Calculated properties

YAlS$_{3}$ (space group Pnma), (121)-oriented surface by DFT-r2SCAN → surface energy 0.62 J/m^2
Sr$_{3}$CaN$_{2}$Cl$_{2}$ (space group Cm), (101)-oriented surface by r2SCAN+rVV10 → surface energy 0.61 J/m^2
KLi$_{3}$PbO$_{4}$ (space group P$\bar{1}$), (120)-oriented surface, top layer Li, then Li, Li and 3 O by DFT-r2SCAN → surface energy 0.63 J/m^2
V$_{2}$Mo$_{2}$C$_{3}$ (space group C2/m), (001)-oriented surface, 5.1 Å thin film by DFT-PBEsol → surface energy 2.68 J/m^2
SrZnGa$_{2}$Sn (space group Imm2), (100)-oriented surface, 8.9 Å thin film by HISS (remark: doubtful: it includes the strain energy of another functional's geometry) → surface energy 0.64 J/m^2
Y$_{2}$NiGe (space group P2$_{1}$/m), (010)-oriented surface, 8.2 Å thin film by DFT-PBEsol → surface energy 1.42 J/m^2
TiNbSi$_{4}$ (space group F222), (110)-oriented surface, 4.1 Å thin film by DFT-PBEsol → surface energy 2.17 J/m^2
Ag$_{4}$Sn$_{3}$Se$_{8}$ (space group R$\bar{3}$m), (10$\bar{1}$1)-oriented surface by r2SCAN+rVV10 → surface energy 0.44 J/m^2
Fe$_{6}$CoRh$_{5}$ (space group Immm), (100)-oriented surface by DFT-r2SCAN → surface energy 2.15 J/m^2
FeSi (space group C2/m), (100) surface by DFT-r2SCAN → surface energy 1.76 J/m^2
D019 Fe$_{3}$Ga, (21$\bar{3}$0)-oriented surface by DFT-r2SCAN → surface energy 1.96 J/m^2
τ-MnAl (space group P4/mmm), (110) surface by DFT-r2SCAN → surface energy 1.79 J/m^2